First-principles data

Calculations on AgAlTeSe [Cc, #9] with r2SCAN+rVV10 shifted to the HSE06 gap yield a refractive index (589 nm, 9° from c) of 2.82, a refractive index n_b at 589 nm of 2.85 and a refractive index at 589 nm for light polarized almost perpendicular to the bc plane of 2.89. With r2SCAN shifted to the HSE06 gap, we obtain for K₂LiCu₃F₁₂ [C2, #5] an index of refraction at 19° to the a-axis for a wavelength of 589 nm of 1.72, a refractive index (589 nm, 54° from c) of 1.82 and a refractive index n_b at 589 nm of 1.83. With r2SCAN+rVV10 shifted to the HSE06 gap, we obtain for C10H14N2O3 [P-1] a principal refractive index at 589 nm (51° from b) of 1.54, a refractive index (589 nm, 31° from c) of 1.85 and a principal refractive index at 589 nm (40° from b) of 2.51. With r2SCAN shifted to the HSE06 gap with spin–orbit coupling, we obtain for FrK₄I₅ [Immm, #71] a RI at 589 nm (along a) of 1.76, a refractive index n_b at 589 nm of 1.77 and a refractive index n in the crystallographic c direction at λ = 589 nm of 1.77. With r2SCAN+U shifted to the HSE06 gap, we obtain for VP₂O₆ [C2/c, #15] a refractive index (589 nm, 12° from c) of 1.67, an index of refraction at 29° to the a-axis for a wavelength of 589 nm of 1.70 and a refractive index n_b at 589 nm of 1.71. With r2SCAN+rVV10 shifted to the HSE06 gap, we obtain for C₃₀H₁₈F₄ [P1̄, #2] an index of refraction at 17° to the a-axis for a wavelength of 589 nm of 1.73, a principal refractive index at 589 nm (30° from b) of 2.24 and a refractive index (589 nm, 28° from c) of 3.68. Calculations on AgMnCl₃ [R3̄, #148] with r2SCAN+U shifted to the HSE06 gap yield a refractive index perpendicular to the c axis at 589 nm of 1.93 and a refractive index n in the crystallographic c direction at λ = 589 nm of 1.92. Calculations on Rb₂USi₄O₁₂ [P1̄, #2] with r2SCAN shifted to the HSE06 gap yield a principal refractive index at 589 nm (52° from b) of 1.59, a refractive index (589 nm, 7° from c) of 1.59 and an index of refraction at 35° to the a-axis for a wavelength of 589 nm of 1.65.